We ran r2SCAN on TiPt₃Zn₂ (P3̄m1) and found that its lightness (L*) is 75, its a* value is 5, its b* is 7 and its C* (CIELAB color) is 8.
When LaMgRh₄ (F4̄3m) is calculated with r2SCAN, the lightness (L*) is 82, the a* value is 4, the b* is 3 and the C* (CIELAB color) is 5.
We ran r2SCAN on La₂MgGa₆ (P3̄m1) and found that its lightness (L*) is 84, its a* value is -1, its b* is 1 and its C* (CIELAB color) is 1.
When MoNiIr2 (Pmmn) is calculated with r2SCAN, the lightness (L*) is 83, the a* value is 0.00, the b* is -3 and the C* (CIELAB color) is 3.
When BaIrZn2In (P4/mmm) is calculated with r2SCAN, the lightness (L*) is 70, the a* value is -1, the b* is -6 and the C* (CIELAB color) is 6.
When ScMgIr4 (F-43m) is calculated with r2SCAN, the lightness (L*) is 88, the a* value is -6, the b* is 2 and the C* (CIELAB color) is 6.
We ran r2SCAN on CaPt₂AlSi (I4̄m2) and found that its lightness (L*) is 87, its a* value is -1, its b* is 12 and its C* (CIELAB color) is 12.
We ran r2SCAN on Zr8Bi2S (C2/m) and found that its lightness (L*) is 76, its a* value is 0.00, its b* is 2 and its C* (CIELAB color) is 2.
We ran r²SCAN+rVV10 on SnAsSe3 (P63mc) and found that its lightness (L*) is 78, its a* value is 0.00, its b* is 2 and its C* (CIELAB color) is 2.
We ran r2SCAN on rocksalt tin arsenide (Fm3̄m) and found that its lightness (L*) is 90, its a* value is 0.00, its b* is 0.00 and its C* (CIELAB color) is 0.00.
We ran r2SCAN on MgSi (Cmcm) and found that its lightness (L*) is 69, its a* value is 1, its b* is -13 and its C* (CIELAB color) is 13.
When Ba₃Ag₂Ga₄ (C2/m) is calculated with r2SCAN, the lightness (L*) is 77, the a* value is 0.00, the b* is 23 and the C* (CIELAB color) is 23.
When La₂MgPt₂Al₃ (Cm) is calculated with r2SCAN, the lightness (L*) is 80, the a* value is 0.00, the b* is 3 and the C* (CIELAB color) is 3.
When Y₃Mg₃Pd₂Au (P6̄2m) is calculated with r2SCAN, the lightness (L*) is 83, the a* value is -3, the b* is 10 and the C* (CIELAB color) is 11.
We ran r²SCAN+rVV10 on TeSe (I4/mmm) and found that its lightness (L*) is 96, its a* value is 0.00, its b* is 0.00 and its C* (CIELAB color) is 0.00.
We ran r2SCAN on Ti₆IrZn₅ (Cmmm) and found that its lightness (L*) is 79, its a* value is -1, its b* is 5 and its C* (CIELAB color) is 5.
When CaFeRuB2 (I-4m2) is calculated with r2SCAN, the lightness (L*) is 68, the a* value is -1, the b* is 4 and the C* (CIELAB color) is 4.
When SrAgAlSn₂ (I4̄m2) is calculated with r2SCAN, the lightness (L*) is 81, the a* value is -3, the b* is 2 and the C* (CIELAB color) is 4.
We ran r2SCAN on La₆Pt₁₃Al₄ (Im3̄m) and found that its lightness (L*) is 76, its a* value is 5, its b* is 10 and its C* (CIELAB color) is 11.
We ran r²SCAN+rVV10 on MgSb (Pnma) and found that its lightness (L*) is 71, its a* value is 4, its b* is 6 and its C* (CIELAB color) is 7.
We ran r2SCAN on Ti₂Ta₄W₃ (P3̄m1) and found that its lightness (L*) is 74, its a* value is 1, its b* is 1 and its C* (CIELAB color) is 1.
We ran r2SCAN on Hf₄AuSb (C2/m) and found that its lightness (L*) is 76, its a* value is 0.00, its b* is 1 and its C* (CIELAB color) is 1.
We ran r2SCAN on LuCu2Si2 (I4/mmm) and found that its lightness (L*) is 75, its a* value is 6, its b* is 3 and its C* (CIELAB color) is 7.
We ran r2SCAN on La₂Zn₅Al (Cmcm) and found that its lightness (L*) is 81, its a* value is 0.00, its b* is 0.00 and its C* (CIELAB color) is 1.